Calculated properties

1. CaB$_6$ (Pm-3m): DFT (PBEsol) frequency of the lowest Γ-point optical mode (negative values denote imaginary frequencies) 122.2 cm-1, orientation-averaged linear thermal expansion coefficient α$_L$(300 K) 5.464 ppm/°C, macroscopic Grüneisen parameter at room temperature 1.132, C$_P$(T = 300 K) 94.64 J/(mol K), entropy at 298.15 K 84.00 J/(mol K); vs expt.: linear thermal expansion coefficient = 6.5 10⁻⁶/K (cubic), standard entropy = 18.47 cal/(mol K) (298 K)
2. iron pyrite (FeS$_2$): DFT (PBEsol) frequency of the lowest Γ-point optical mode (negative values denote imaginary frequencies) 222.1 cm-1, orientation-averaged linear thermal expansion coefficient α$_L$(300 K) 7.213 ppm/°C, macroscopic Grüneisen parameter at room temperature 1.498, C$_P$(T = 300 K) 60.78 J/(mol K), entropy at 298.15 K 49.77 J/(mol K); vs expt.: linear thermal expansion coefficient = 9.13 10⁻⁶/K (pyrite, 313 K), Grüneisen parameter = 1.5 (at normal volume (V/V0 = 1)), heat capacity = 62.17 J/(mol K) (298 K), standard entropy = 53 J/(mol K) (pyrite, 298 K)
3. In3PSb2 (Imm2): DFT (PBEsol) frequency of the lowest Γ-point optical mode (negative values denote imaginary frequencies) 37.82 cm-1, orientation-averaged linear thermal expansion coefficient α$_L$(300 K) 5.091 ppm/°C, macroscopic Grüneisen parameter at room temperature 0.593, C$_P$(T = 300 K) 142.80 J/(mol K), entropy at 298.15 K 243.66 J/(mol K)
4. AlRu$_2$Mo (Fm-3m): PET-OMAD-S (machine-learned potential) frequency of the lowest Γ-point optical mode (negative values denote imaginary frequencies) 187.4 cm-1, orientation-averaged linear thermal expansion coefficient α$_L$(300 K) 7.843 ppm/°C, macroscopic Grüneisen parameter at room temperature 2.158, C$_P$(T = 300 K) 93.04 J/(mol K), entropy at 298.15 K 115.24 J/(mol K)
5. CdKSb (P4/nmm): DFT (PBEsol) frequency of the lowest Γ-point optical mode (negative values denote imaginary frequencies) 37.28 cm-1, orientation-averaged linear thermal expansion coefficient α$_L$(300 K) 24.19 ppm/°C, in-plane (⊥ c) coefficient of linear thermal expansion at room temperature 23.02 ppm/°C, α$_c$ at room temperature 26.55 ppm/°C, macroscopic Grüneisen parameter at room temperature 1.381, C$_P$(T = 300 K) 75.63 J/(mol K)
6. B$_3$AlP$_4$ (P3m1): PET-OMAD-S (machine-learned potential) frequency of the lowest Γ-point optical mode (negative values denote imaginary frequencies) 97.88 cm-1, orientation-averaged linear thermal expansion coefficient α$_L$(300 K) 0.626 ppm/°C, macroscopic Grüneisen parameter at room temperature 0.112, C$_P$(T = 300 K) 135.60 J/(mol K), entropy at 298.15 K 120.56 J/(mol K)
7. NiRuNbSi$_2$ (I-4m2): PET-OMAD-S (machine-learned potential) frequency of the lowest Γ-point optical mode (negative values denote imaginary frequencies) 112.1 cm-1, orientation-averaged linear thermal expansion coefficient α$_L$(300 K) 8.365 ppm/°C, macroscopic Grüneisen parameter at room temperature 1.936, C$_P$(T = 300 K) 109.95 J/(mol K), entropy at 298.15 K 137.05 J/(mol K)
8. half-Heusler PtMgSb: DFT (PBEsol) frequency of the lowest Γ-point optical mode (negative values denote imaginary frequencies) 137.3 cm-1, orientation-averaged linear thermal expansion coefficient α$_L$(300 K) 11.53 ppm/°C, macroscopic Grüneisen parameter at room temperature 1.821, C$_P$(T = 300 K) 73.11 J/(mol K), entropy at 298.15 K 109.11 J/(mol K)
9. HgCdSeTe (P3m1): DFT (PBEsol) frequency of the lowest Γ-point optical mode (negative values denote imaginary frequencies) 23.84 cm-1, orientation-averaged linear thermal expansion coefficient α$_L$(300 K) 4.389 ppm/°C, in-plane (⊥ c) coefficient of linear thermal expansion at room temperature 5.581 ppm/°C, α$_c$ at room temperature 2.006 ppm/°C, macroscopic Grüneisen parameter at room temperature 0.465, C$_P$(T = 300 K) 97.44 J/(mol K)
10. AlBNP (R3m): PET-OMAD-S (machine-learned potential) frequency of the lowest Γ-point optical mode (negative values denote imaginary frequencies) 185.7 cm-1, orientation-averaged linear thermal expansion coefficient α$_L$(300 K) 3.516 ppm/°C, in-plane (⊥ c) coefficient of linear thermal expansion at room temperature 4.284 ppm/°C, α$_c$ at room temperature 1.980 ppm/°C, macroscopic Grüneisen parameter at room temperature 0.765, C$_P$(T = 300 K) 63.08 J/(mol K)
11. D022 Al$_3$Nb (I4/mmm): DFT (PBEsol) frequency of the lowest Γ-point optical mode (negative values denote imaginary frequencies) 174.2 cm-1, orientation-averaged linear thermal expansion coefficient α$_L$(300 K) 8.714 ppm/°C, in-plane (⊥ c) coefficient of linear thermal expansion at room temperature 7.725 ppm/°C, α$_c$ at room temperature 10.69 ppm/°C, macroscopic Grüneisen parameter at room temperature 1.508, C$_P$(T = 300 K) 88.48 J/(mol K)
12. 3R-AlCuO$_2$, P = 4 GPa: DFT (PBEsol) frequency of the lowest Γ-point optical mode (negative values denote imaginary frequencies) 152.1 cm-1, orientation-averaged linear thermal expansion coefficient α$_L$(300 K) 5.929 ppm/°C, in-plane (⊥ c) coefficient of linear thermal expansion at room temperature 8.392 ppm/°C, α$_c$ at room temperature 1.002 ppm/°C, macroscopic Grüneisen parameter at room temperature 1.133, C$_P$(T = 300 K) 70.12 J/(mol K); vs expt.: AlCuO2 (delafossite, R-3m) at ambient pressure: linear thermal expansion coefficient = 11 10⁻⁶/K (along a), linear thermal expansion coefficient = 11.2 10⁻⁶/K (along a, 298 to 1273 K), linear thermal expansion coefficient = 4.1 10⁻⁶/K (along c)
13. half-Heusler NiTiSb: DFT (PBEsol) frequency of the lowest Γ-point optical mode (negative values denote imaginary frequencies) 214.0 cm-1, orientation-averaged linear thermal expansion coefficient α$_L$(300 K) 9.701 ppm/°C, macroscopic Grüneisen parameter at room temperature 1.714, C$_P$(T = 300 K) 73.47 J/(mol K), entropy at 298.15 K 97.44 J/(mol K)
14. WCaO$_4$ (I4$_1$/amd): DFT (PBEsol) frequency of the lowest Γ-point optical mode (negative values denote imaginary frequencies) 68.21 cm-1, orientation-averaged linear thermal expansion coefficient α$_L$(300 K) 7.698 ppm/°C, macroscopic Grüneisen parameter at room temperature 0.858, C$_P$(T = 300 K) 115.62 J/(mol K), entropy at 298.15 K 143.16 J/(mol K); vs expt.: WCaO4 (I41/a): heat capacity = 114.14 J/(mol K) (single crystal, 298 K); WCaO4 (scheelite, I41/a): linear thermal expansion coefficient = 14.1 10⁻⁶/K (polycrystal, 298 to 1123 K, dilatometry), standard entropy = 126.4 J/(mol K) (298.15 K); WCaO4 (tetragonal, I41/a): Grüneisen parameter = 1.248 (293 K, Hill average of single-crystal elastic constants)
15. LuRbS$_2$ (R-3m): DFT (PBEsol) frequency of the lowest Γ-point optical mode (negative values denote imaginary frequencies) 71.95 cm-1, orientation-averaged linear thermal expansion coefficient α$_L$(300 K) 14.18 ppm/°C, in-plane (⊥ c) coefficient of linear thermal expansion at room temperature 12.10 ppm/°C, α$_c$ at room temperature 18.36 ppm/°C, macroscopic Grüneisen parameter at room temperature 1.340, C$_P$(T = 300 K) 95.72 J/(mol K)
16. Hg$_2$Pt (P4/mmm): PET-OMAD-S (machine-learned potential) frequency of the lowest Γ-point optical mode (negative values denote imaginary frequencies) 48.59 cm-1, orientation-averaged linear thermal expansion coefficient α$_L$(300 K) 9.807 ppm/°C, in-plane (⊥ c) coefficient of linear thermal expansion at room temperature 13.57 ppm/°C, α$_c$ at room temperature 2.287 ppm/°C, macroscopic Grüneisen parameter at room temperature 1.514, C$_P$(T = 300 K) 74.46 J/(mol K)